First-principles data

* YAlS3 (R-3): r2SCAN formation energy per atom -1.73 eV atom⁻¹
* Y₆AlS₅ (C2/m): r2SCAN formation energy per atom -1.94 eV atom⁻¹
* layered perovskite Ca₃Ti₂O₇: HSEsol formation energy per atom -3.33 eV atom⁻¹ [expt.: formation enthalpy -3950.5 kJ/mol, or -3.412 eV/atom (298 K)]
* Zn₂MgAl₂ (I4/mmm): MS-B86bl formation energy per atom -0.02 eV atom⁻¹
* NbPdAu2 (P4/mmm): r2SCAN formation energy per atom -0.18 eV atom⁻¹
* BiIn₃Br₆ (P2₁/c): r2SCAN+rVV10 formation energy per atom -0.76 eV atom⁻¹
* Y₂SnGe (C2/m), 4/4 superlattice: PBEsol formation energy per atom -0.90 eV atom⁻¹
* V₃Mn₄Al (Pmmm): r2SCAN formation energy per atom -0.29 eV atom⁻¹
* Na3MnNp2N6 (C2/m): r2SCAN formation energy per atom -0.88 eV atom⁻¹
* W3Mo3Pt2 (P-4m2): PET-OMat-S (machine-learned potential) formation energy per atom -0.05 eV atom⁻¹
* tetragonal spinel LiZnNbO₄: r2SCANh formation energy per atom -2.49 eV atom⁻¹
* Cu₅O₄ (P1̄): HSE06 formation energy per atom -0.57 eV atom⁻¹
* cubic SnTiO₃ (Pm3̄m), initial space group: Pm-3m: SevenNet-l3i5+D3(BJ) (machine-learned potential) formation energy per atom -2.25 eV atom⁻¹
* Hg₂MnTi₂S₆ (C2/m): r2SCAN+rVV10 formation energy per atom -0.99 eV atom⁻¹
* RbCaSbI₆ (P312): LDA (remark: doubtful: it relaxed to a cell whose proportions differ from the given one's by over 8%) formation energy per atom -1.49 eV atom⁻¹
* TaNbCo₂Si₂ (P4̄m2): PBEsol formation energy per atom -0.69 eV atom⁻¹
* Ag2AlBO4 (I-4): PBEsol formation energy per atom -1.70 eV atom⁻¹
* La6SnSb (P4/mmm): r2SCAN formation energy per atom -0.64 eV atom⁻¹
* ceria (CeO₂): B3LYP formation energy per atom -3.62 eV atom⁻¹ [expt.: formation enthalpy -260.2 kcal/mol, or -3.761 eV/atom (fluorite, 298 K)]
* Sr₂NiCoO₆ (I4/mmm): r2SCAN+U formation energy per atom -1.80 eV atom⁻¹
* In₂Sn₅ (Immm): r2SCAN formation energy per atom 0.15 eV atom⁻¹
* GeIn2S4 (C2/m): MS2 (remark: doubtful: it includes the strain energy of another functional's geometry) formation energy per atom -0.48 eV atom⁻¹
* Nb₂W₅ (R3̄m): MACE-MPA-0 (machine-learned potential) formation energy per atom -0.06 eV atom⁻¹
* Na₂CdGeS₄ (I4̄2m): MACE-MPA-0 (machine-learned potential) formation energy per atom -0.76 eV atom⁻¹